Calculated properties

Calculations on TiFe3 (Cmcm) with DFT-r2SCAN yield a product of resistivity and electron mean free path along the least favourable axis of 11.4 ×10⁻¹⁶ Ω m² and a spin polarization of the current of -6 %.

Calculations on ZnPdNbTi (P4mm) with DFT-r2SCAN yield a product of resistivity and electron mean free path along the least favourable axis of 19.1 ×10⁻¹⁶ Ω m² and a spin polarization of the current of 14 %.

With DFT-r2SCAN, we obtain for Zn6TiZr2 (P6/mmm) a product of resistivity and electron mean free path along the least favourable axis of 25.8 ×10⁻¹⁶ Ω m².

Calculations on Sn3ZnSr2 (Pmm2) with DFT-r2SCAN yield a product of resistivity and electron mean free path along the least favourable axis of 36.2 ×10⁻¹⁶ Ω m².

Calculations on Ir3NiCa2Sb4 (P-4m2) with DFT-r2SCAN yield a product of resistivity and electron mean free path along the least favourable axis of 63.6 ×10⁻¹⁶ Ω m².

Calculations on RhPtSb2 (P-3m1) with DFT-r2SCAN yield a product of resistivity and electron mean free path along the least favourable axis of 12.4 ×10⁻¹⁶ Ω m².

Calculations on NbTi5O12 (C2/m) with r²SCAN+U yield a product of resistivity and electron mean free path along the least favourable axis of 47.0 ×10⁻¹⁶ Ω m² and a spin polarization of the current of 99 %.

With DFT-r2SCAN, we obtain for FeWNb14 (P4/mmm) a product of resistivity and electron mean free path along the least favourable axis of 6.37 ×10⁻¹⁶ Ω m² and a spin polarization of the current of -12 %.

With DFT-r2SCAN, we obtain for Au5Cu4Mn (P4/mmm) a product of resistivity and electron mean free path along the least favourable axis of 9.72 ×10⁻¹⁶ Ω m² and a spin polarization of the current of 19 %.

Calculations on Sn2InMg2 (Cmmm) with DFT-r2SCAN yield a product of resistivity and electron mean free path along the least favourable axis of 11.8 ×10⁻¹⁶ Ω m².

Calculations on BaPt2SnBi (P21/m) with r²SCAN+rVV10 yield a product of resistivity and electron mean free path along the least favourable axis of 30.1 ×10⁻¹⁶ Ω m².

Calculations on Ag2YLaSb4 (P4mm) with r²SCAN+rVV10 yield a product of resistivity and electron mean free path along the least favourable axis of 130 ×10⁻¹⁶ Ω m².

Calculations on Y2PtB10 (Pbam) with DFT-r2SCAN yield a product of resistivity and electron mean free path along the least favourable axis of 38.0 ×10⁻¹⁶ Ω m².

With DFT-r2SCAN, we obtain for Mg6Ga2Al (C2/m) a product of resistivity and electron mean free path along the least favourable axis of 11.4 ×10⁻¹⁶ Ω m².

With DFT-r2SCAN, we obtain for Nb2CP MAX phase a product of resistivity and electron mean free path along the least favourable axis of 12.9 ×10⁻¹⁶ Ω m².

With DFT-r2SCAN, we obtain for SnZnAg3 (P21/m) a product of resistivity and electron mean free path along the least favourable axis of 13.9 ×10⁻¹⁶ Ω m².